DFT results

With r2SCAN, we obtain for Ta$_{2}$NaSe$_{6}$ (#12) a unit cell volume of 965.5 Å³ and a number of atoms in the cell of 36.
With HSE06+D3, we obtain for BiCs (#19) a unit-cell volume of 726.2 Å³ and a number of formula units Z of 8.
Calculations on ZrCr3B2 (P6/mmm) with PBE yield a volume of the conventional unit cell (6 atoms) of 68.89 Å³.
Calculations on CdKSbBr$_{6}$ (#149) with PET-OMAD-S (machine-learned potential) yield a volume of the conventional unit cell of 315.6 Å³ and a number of formula units Z of 1.
With r2SCAN, we obtain for Sr4Al2O6(O2) (P1) a unit cell volume of 215.9 Å³ and a number of atoms in the cell of 14.
Calculations on CsLuF4 (R-3m) with PET-MAD-S 1.6 (machine-learned potential) yield a unit cell volume (hexagonal axes) of 318.5 Å³ and a number of atoms in the cell of 18.
Calculations on Bi$_{4}$Pt$_{2}$Rb$_{3}$Cs (#38) with r2SCAN yield a unit-cell volume of 777.1 Å³, a number of formula units Z of 2 and a volume per atom of 38.85 Å³.
Calculations on MnGa2O4 (C2/m) with r2SCAN+rVV10 (remark: not the ground state) yield a cell volume V of 149.2 Å³ and a number of formula units Z of 2.
Calculations on MgZnCl4 (P2/m) with SevenNet-0+D3(BJ) (machine-learned potential) yield a volume of the unit cell of 131.7 Å³ and a number of formula units Z of 1.
Calculations on rhombohedral bismuth triiodide with RPBE (remark: it relaxed far from the starting structure) yield a conventional cell volume (hexagonal axes) of 1476 Å³ and a number of atoms in the cell of 24.
With PET-OMat-S (machine-learned potential), we obtain for Pt3Ga (R-3m) a unit cell volume (hexagonal axes) of 183.5 Å³ and a number of atoms in the cell of 12.
Calculations on Al$_{3}$Ga$_{2}$Y$_{3}$N$_{8}$ (#8) with PBEsol yield a volume of the unit cell of 350.4 Å³ and a number of atoms in the cell of 32.
With PBEsol, we obtain for Al$_{4}$MoTi (#38) a volume of the unit cell (12 atoms) of 182.4 Å³.
Calculations on W$_{2}$Ti$_{21}$O$_{48}$ (#38) with r2SCAN+U yield a cell volume V of 1525 Å³ and a number of atoms in the cell of 142.
With SevenNet-0 (machine-learned potential), we obtain for Y$_{2}$SeOF$_{2}$ (#99) a volume of the unit cell (Z = 1) of 96.44 Å³ and a volume per atom of 16.07 Å³.
With r2SCAN, we obtain for Y$_{2}$SrS$_{3}$ (#164) a unit cell volume of 137.4 Å³ and a number of formula units Z of 1.